Simulation summary

r2SCAN meta-GGA gives Cu$_{4}$Si$_{3}$ [P-4m2] a cell volume (Z = 11) of 1050 Å³.
SCAN predicts that TiV$_{2}$N [P4/nmm] has a cell volume (8 atoms) of 92.40 Å³ and a volume per atom of 11.55 Å³.
r2SCAN+rVV10 predicts that LiV7(NH3)Se14 [P1] has a cell volume (52 atoms) of 1249 Å³.
r2SCAN+U predicts that YFeF$_{6}$ [R-3] has a cell volume (hexagonal axes, Z = 3) of 380.2 Å³.
DFT (PBEsol) gives Zn$_{2}$As$_{2}$O$_{7}$ [C2/m] a cell volume (22 atoms) of 261.8 Å³.
DFT (PBEsol) predicts that orthorhombic LaTaO$_{4}$ has a cell volume (Z = 4) of 323.8 Å³ and a volume per atom of 13.49 Å³.
r2SCAN meta-GGA predicts that In$_{5}$P$_{4}$As [R3m] has a cell volume (hexagonal axes, 30 atoms) of 788.7 Å³ and a volume per atom of 26.29 Å³.
HSE06 hybrid DFT gives Mg3Cd3Se2Te4 [P3m1] a cell volume (12 atoms) of 384.6 Å³.
r2SCAN+D4 gives joséite-B (Bi$_{4}$Te$_{2}$S) a cell volume (hexagonal axes) of 694.0 Å³, a number of formula units Z of 3 and a volume per atom of 33.05 Å³.
DFT (PBEsol) predicts that HfSnO$_{4}$ [Cmmm] has a cell volume of 147.7 Å³, a number of atoms in the cell of 12 and a volume per atom of 12.31 Å³.
r2SCAN+D3(BJ)-ATM predicts that AgCuGa2Se4 [I-42m] has a cell volume (Z = 2) of 368.2 Å³.
rev-vdW-DF2 predicts that Ti3TaSe6Te2 [P2/m] has a cell volume of 283.2 Å³ and a number of formula units Z of 1.